When Cs2CaZnAs2 in #72 is calculated with r²SCAN+rVV10, the cell volume is 758.9 Å³ and the number of formula units Z is 4.

When FeSb2 in #58 is calculated with CHGNet 0.3.0 (machine-learned potential), the cell volume (Z = 2) is 121.6 Å³.

We ran vdW-DF3-opt2 on gray As and found that its cell volume (hexagonal axes, 6 atoms) is 132.0 Å³.

We ran SOGGA on Ga5N2As3 in #160 and found that its cell volume (hexagonal axes) is 530.7 Å³ and its number of formula units Z is 3.

We ran PW91 on WSiC2 in R3m and found that its cell volume (hexagonal axes) is 141.1 Å³ and its number of atoms in the cell is 12.

When BaGe3O4 in #190 is calculated with HSE, the cell volume is 272.6 Å³ and the number of formula units Z is 2.

When GdOCl in #129 is calculated with r²SCAN+rVV10, the cell volume is 102.9 Å³, the number of formula units Z is 2 and the volume per atom is 17.15 Å³.

We ran r²SCAN on A-type Y2O3 in #164 and found that its cell volume is 67.65 Å³ and its number of formula units Z is 1.